Simulation summary

tetragonal Y2ScCBi (space group P4/mmm)
functional: r2SCAN meta-GGA
occupied Bi 6s band centre relative to E_F: -11.90 eV
Bi 6p orbital occupancy per atom: 3.8
occupied Bi 6p band centre relative to E_F: -3.60 eV

orthorhombic RuS2 (ruthenium(IV) sulfide) (space group Pnnm)
functional: r2SCAN+rVV10
calculated smallest direct band-gap energy E_g,dir: 1.59 eV
measured: RuS2 (Pa-3): smallest direct gap = 1.85 eV

monoclinic Sr2Bi2O2S3 (space group C2/m)
functional: HSE06+SOC
thermoelectric power of the undoped crystal along its lowest-resistivity direction at 900 K: -414 uV/K
S (undoped, second-best conducting axis, 900 K): 888 uV/K
thermopower S at 900 K (undoped, direction of third-highest electrical conductivity): 936 uV/K

DyBi2O4Br (space group P4/mmm)
functional: r2SCAN meta-GGA
average vibrational frequency of the dysprosium atoms: 128 cm^-1
average vibrational frequency of the bismuth atoms: 115 cm^-1
average vibrational frequency of the oxygen atoms: 394 cm^-1
average vibrational frequency of the bromine atoms: 84 cm^-1

orthorhombic NaYbGeO4 (space group Pnma)
functional: r2SCAN shifted to the HSE06 gap
threshold energy for direct absorption of 1 per micrometer: 5.11 eV
calculated absorption onset energy minus bandgap: 0.11 eV
threshold energy for direct absorption of 10 per micrometer: 5.20 eV
α_dir(589 nm): 0.00 per μm
theoretical maximum power conversion efficiency of a 0.5 μm thick solar cell from direct absorption: 0.0 %

monoclinic Cd2Al3GaS8 (space group C2)
functional: PET-MAD-S 1.6 (machine-learned potential)
cell volume per atom: 22.8 Å³ per atom

zinc-blende GaAs (space group F-43m), interstitial Ti, in the growth that favours it most
functional: r2SCAN with HSE06 band edges
remark: further charges may be stable
formation energy at the VBM for charge state +4: 2.21 eV
formation energy at the VBM for charge state +3: 1.78 eV
formation energy at the VBM for charge state +2: 1.70 eV
formation energy at the VBM for charge state +1: 2.14 eV

tetragonal Pd5SiBi (space group P4/mmm)
functional: r2SCAN meta-GGA
electric field gradient V_zz at Si: -0.06 ×10²¹ V/m²
silicon electric field gradient (EFG) asymmetry parameter: 0.00
electric field gradient V_zz at Bi: 15.8 ×10²¹ V/m²
bismuth electric field gradient (EFG) asymmetry parameter: 0.00
size of the Bi NMR quadrupolar coupling C_Q: 161 MHz
highest Bi NQR frequency: 26.8 MHz

tetragonal Ca2In9Ga(001) (space group P4/mmm), terminated by InGa over 2 In and, on the other side, terminated by 2 In over Ca
functional: r2SCAN meta-GGA
mean surface energy γ: 0.45 J/m²
directionally averaged mean tensile surface stress f: 1.3 N/m

rhombohedral ZnSnSbAs (space group R3m), 600 K
functional: r2SCAN+rVV10
wavenumber below which modes carry 50% of the heat in a polycrystal with 100 nm grains: 47 cm^-1
wavenumber below which modes carry 90% of the heat in a polycrystal with 100 nm grains: 89 cm^-1

monoclinic Ag2CdSnTe3S (space group Cm)
functional: r2SCAN+SOC
remark: The undoped crystal's own electrons and holes change the coefficient by 10 μV/K or more up to 10¹⁸ per cm³ at 300 K, up to 10¹⁹ at 600 K and up to 10²⁰ at 900 K, and the second set's often at heavier doping and lower temperature too. Those values, of which some even have their sign reversed, hang on the gap, and on giving electrons and holes the same relaxation time. r2SCAN usually makes a gap too narrow. HSE06 gives these bands a gap of 0.57 eV
equilibrium electron-hole pair density of the undoped crystal at 300 K: 7.4e+16 per cm³
equilibrium electron-hole pair density of the undoped crystal at 600 K: 1.6e+18 per cm³
equilibrium electron-hole pair density of the undoped crystal at 900 K: 7.9e+18 per cm³

cadmium iodide/platinum disulfide bilayer
functional: r2SCAN+rVV10
E_bind: 11.7 meV Å⁻²
interlayer separation: 3.58 Å
interfacial dipole step ΔV: -0.129 eV